Simulation summary

## amorphous Si47Al30La23 oxide
r²SCAN results
remark: a learned potential made the glass
form. energy: -3.185 eV per atom

## Sc2InYN4 (space group Cmmm)
PET-OMAD-S+D3(BJ) (machine-learned potential) results
average volume per atom: 12.0 Å3/atom

## monoclinic ScTaO4 (010) with a cubic Sc2O3 (100) overlayer
r2SCAN+rVV10 results
work per unit area to separate the interface into two free surfaces: 1.47 J/m^2
shortest distance across the interface: 2.03 Å
interface dipole: 0.04 eV

## Fe3InSn5 (space group P6/mmm)
r²SCAN results
electric field gradient V_zz at Fe: -5.44 ×10²¹ V/m²
(V_xx − V_yy)/V_zz at the Fe site: 0.81
electric field gradient V_zz at In: -2.32 ×10²¹ V/m²
(V_xx − V_yy)/V_zz at the In site: 0.00
In quadrupolar coupling constant C_Q (absolute value): 43.2 MHz
highest ν_NQR(In): 7.20 MHz